Simulation summary

YHfPt2 (P21/m) by r²SCAN → CIELAB lightness L* 79, a* (CIELAB colour) -2, color parameter b* 13, chroma in the CIE L*a*b* colour space 13
Y2NiIn3 (Pmm2) by r²SCAN → CIELAB lightness L* 76, a* (CIELAB colour) 2, color parameter b* 5, chroma in the CIE L*a*b* colour space 6